Computed values

Task: estimate the r²SCAN result for Sc₃Mn₂Co₇ (R3̄m).
Answer: formation energy per atom -0.22 eV per atom

Task: estimate the r2SCAN+U+rVV10 result for BiFe₂I₈ (Cm).
Answer: antiferromagnetic ordering temperature 23 K, magnetic transition temperature (MFA) 37 K, θ_CW -52 K, energy span of the magnon dispersion 5.3 meV, fastest spin-wave speed 2.6 km/s and minimum magnon velocity v_min 1.5 km/s

Q: What does r²SCAN give for Mg₅TaPt₆ (Cmmm)?
A: The reflectivity (450 nm) is 58 %, the reflectivity (550 nm) is 63 %, the reflectivity (633 nm) is 62 % and the reflectivity (650 nm) is 61 %.

Q: What does r²SCAN give for Ca2Ga3 (Fdd2) (species: P S)?
A: The energy given off on taking up solid P is 2.81 eV per P atom, the first-step mass gain due to P uptake is 2.7 %, the exothermicity of reaction with solid S is 4.59 eV per S atom and the first-step mass gain due to S uptake is 2.8 %.

Q: What does r²SCAN give for ScAu₂In₂ (Pmmn)?
A: The Im ε_inter at ħω = 3 eV is 14 and the Im ε_inter at ħω = 5 eV is 5.0.

Q: What does r2SCAN+rVV10 shifted to the HSE06 gap give for RaPb5S6 (C2/m)?
A: The refractive index for 589 nm light polarised at an angle of 50° to the a-axis is 3.90, the index of refraction for b-polarized light (589 nm) is 3.96 and the principal refractive index at 589 nm (axis inclined 30° to c) is 4.09.

Task: estimate the r²SCAN result for BaY2GeN4 (Cmcm).
Answer: theoretical slope of the minimum direct gap vs. ln(V/V_0) 0.26 eV and hydrostatic bulk modulus 134 GPa

Task: estimate the r2SCAN+rVV10 with HSE06 band edges result for a vacant Si site in BiSiTe₃ (P3̄1m) (remark: further charges may be stable).
Answer: ε(4-/3-) − E_v 1.16 eV and E_c − ε(4-/3-) 0.02 eV